formula, symmetry, case, functional, remark, result, measured
VMnRu4Si2, #166, -, r²SCAN, -, volume magnetization μ0M 0.44 T; degree of spin polarisation at the Fermi energy 68 %, -
Mg3NbPt12, #123, -, r²SCAN, -, electric field gradient (EFG) Vzz at niobium nuclei -0.76 ×10²¹ V/m²; η of the EFG at Nb 0.00; magnitude of the Nb quadrupole coupling constant 5.89 MHz; highest-frequency Nb NQR line 0.981 MHz, -
Sb2TeSe2, #166, electron transport, HSE06 with spin–orbit coupling, -, Seebeck coefficient S at room temperature and doping concentration 1e+18 cm⁻³ -316 μV K⁻¹; Seebeck coefficient S at room temperature and doping concentration 1e+20 cm⁻³ -93 μV K⁻¹; Seebeck coefficient S at room temperature and doping concentration 1e+21 cm⁻³ -59 μV K⁻¹, -
scheelite-structured BaWO4 (001)–Pt (001) interface, -, -, r2SCAN+rVV10 with HSE06 band edges, -, n-type Schottky barrier height 2.67 eV, -
ScAgF4, #14, "(010) surface, 10.3 Å thick", HISS, -, surface electron affinity (EA) 3.28 eV, -
CaSc2TiO6, #146, "substitutional zirconium on the scandium site (Zr_Sc), Wyckoff site 3a, x = 0, y = 0, z = 0.22", DD-RSH-CAM, further charges may be stable, ε(0/+) − Ev 4.49 eV, -
CaYSn2, #26, -, r²SCAN, -, ωp 3.11 eV; r.m.s. Fermi speed 4.02 ×10⁵ m/s; ρ0λ product 22.0 ×10⁻¹⁶ Ω m²; lowest plasma frequency ωp 2.11 eV; maximum Drude plasma frequency 4.44 eV; ρλ along the most favorable axis 11.3 ×10⁻¹⁶ Ω m², -
NiSi2, P4/mmm, -, PET-OMat-S (machine-learned potential), -, formation energy from the elements -0.18 eV/atom, NiSi2 (Fm-3m): formation enthalpy -86.5 kJ/mol (298 K)
YGe3, #221, -, r²SCAN, -, average energy of a set of vacancies -0.12 eV, -
Ca2CdSb2, #62, -, HSE06, -, formation energy from the elements -0.91 eV/atom, -
TiSnO3, P21/m, Sb on Sn's site, r2SCAN+rVV10 with HSE06 band edges, further charges may be stable, "ZPL position for hole capture by a center of charge 0 2.30 eV; E_rel (h⁺ capture at q = 0) 0.79 eV; average phonon energy ⟨ħω⟩ for hole trapping at a defect of charge 0 74 meV; S (Huang–Rhys, lower bound) for h⁺ capture at q = 0 10.7; classical NMP hole-capture barrier (initial charge state 0) 0.72 eV; emission maximum assuming radiative hole capture by a center of charge 0 1.51 eV", -
Zr4RhMn, #97, -, PET-OMat-S (machine-learned potential), -, polycrystalline shear modulus in the Voigt-Reuss-Hill approximation 11.55 GPa; VRH-averaged elastic modulus E 33.52 GPa; c11 132.0 GPa; c12 111.9 GPa; c13 94.98 GPa; c33 153.8 GPa, -
MoSTe, #12, cell parameters taken from HfSTe, r²SCAN, -, density of states N(E) averaged over approximately EF ± 0.2 eV 0.745 states/eV per atom; spin polarization around the Fermi energy 84.34 %; largest local spin magnetic moment μ_spin 1.952 Bohr magnetons, -
ZrInAl2, #123, -, r²SCAN, -, electric field gradient (EFG) Vzz at zirconium nuclei -1.75 ×10²¹ V/m²; η of the EFG at Zr 0.00; magnitude of the Zr quadrupole coupling constant 7.45 MHz; highest-frequency Zr NQR line 2.24 MHz; electric field gradient (EFG) Vzz at indium nuclei 9.39 ×10²¹ V/m²; η of the EFG at In 0.00, -
CsAuSe2, #127, -, MS1, doubtful, orientationally averaged effective hole mass (harmonic average) 1.226 m₀, -
Sr2TiO4, #14, -, r²SCAN, -, vibrational frequency with the highest IR intensity 676 1/cm; IIR of the strongest band 977 km/mol; total IR intensity 4819 km/mol; wavenumber of the highest-lying longitudinal polar phonon 859 1/cm, -
Sc2CoNiGa, #44, -, r²SCAN, -, ρλ along the worst axis 31.1 ×10⁻¹⁶ Ω m², -
rhombohedral LaGaO3, R-3c, "Ti substituting for Ga, 12.5% Ti", PBEsol+SOC, -, total magnetization of the cell 0.993 Bohr magnetons; largest local spin magnetic moment μ_spin 0.707 Bohr magnetons; largest single-atom μ_orb (magnitude) 0.002 Bohr magnetons, -
Ti4TaC5, #87, -, r²SCAN, -, average on-site harmonic force constant for titanium 264 N/m; average on-site harmonic force constant for tantalum 331 N/m; average on-site harmonic force constant for carbon 258 N/m, -
Li3GaAs2, Ibam, -, r²SCAN, -, energy above hull (E_hull) 59 meV atom⁻¹; E_coh per atom 2.89 eV/atom; mass per unit volume 3.70 g/cc, -
GdAlH6, #166, -, r²SCAN, -, energy above hull (E_hull) 14 meV atom⁻¹; E_coh per atom 3.06 eV/atom; mass per unit volume 4.58 g/cc, -
Cu3PSSe3, #8, "substitutional bismuth on the selenium site (Bi_Se) (site 1 of 2), on 1 of 12 sublattice sites", r2SCAN+SOC, doubtful: it includes the strain energy of another functional's geometry, ΔE_sub 1.51 eV, -
BaSeS, Cmcm, "sheet, 2 layers", HSE06+D3, -, cleavage energy 0.25 J/m², -
RbAuC2, P4/mmm, -, PBEsol, -, lowest ω_opt(Γ) (< 0 if imaginary) 28.61 1/cm; average high-frequency dielectric constant 4.075; zero-frequency electronic refractive index (directional average) 2.019; ne − no 0.928, -
Ni6CuSb, #187, -, r²SCAN, -, formation energy from the elements 0.00 eV/atom, -
Ca2SnTe4, #62, -, r2SCAN+rVV10, -, average atomic basin volume of calcium from Bader analysis 15.0 Å³; average atomic basin volume of tin from Bader analysis 25.8 Å³; average atomic basin volume of tellurium from Bader analysis 51.0 Å³, -
C3H4N4O2, P21/c, -, r2SCAN+rVV10, -, DOS effective mass md* of the conduction band 9.7 m₀; electron effective density of states (Nc) at room temperature 7.6e+20 per cm³; energy of the next conduction band above the lowest one 0.00 eV; hole density-of-states effective mass 21 m₀; effective density of states in the valence band at room temperature 2.5e+21 per cm³; E(VB) − E(VB−1) 0.00 eV, -
Zr5Pt0.75Sb2.25, P63/mcm, random alloy, r²SCAN, -, formation energy from the elements -0.80 eV/atom, -
PtSeS, #156, -, r2SCAN+rVV10 and r2SCAN, -, elastic tensor component C11 195 GPa; elastic tensor component C12 60.2 GPa; elastic tensor component C13 29.5 GPa; elastic tensor component C33 25.1 GPa; elastic tensor component C44 26.8 GPa; elastic tensor component C14 -17.0 GPa, -
Cu4Mo5O17, #2, electron transport, r2SCAN with spin–orbit coupling, "The undoped crystal's own electrons and holes change the coefficient by 10 μV/K or more up to 10¹⁸ per cm³ at 600 K and up to 10¹⁹ at 900 K, and the second set's often at heavier doping and lower temperature too. Those values hang on the gap, and on giving electrons and holes the same relaxation time. r2SCAN usually makes a gap too narrow. HSE06 gives these bands a gap of 1.66 eV; The electrons are so heavy that they may hop rather than move in bands, which the calculation assumes", Seebeck coefficient S at room temperature and doping concentration 1e+18 cm⁻³ -661 μV K⁻¹; Seebeck coefficient S at room temperature and doping concentration 1e+19 cm⁻³ -463 μV K⁻¹; Seebeck coefficient S at room temperature and doping concentration 1e+20 cm⁻³ -265 μV K⁻¹; Seebeck coefficient S at room temperature and doping concentration 1e+21 cm⁻³ -73 μV K⁻¹, -
Nb2CrZn, #123, cell parameters taken from Nb2MoZn, HSE06, -, lowest ω_opt(Γ) (< 0 if imaginary) 107.2 1/cm, -
Mg4CdIn3, P4/mmm, -, r²SCAN, -, ⟨q_Bader⟩(Mg) 1.42 e; ⟨q_Bader⟩(Cd) -1.52 e; ⟨q_Bader⟩(In) -1.39 e, -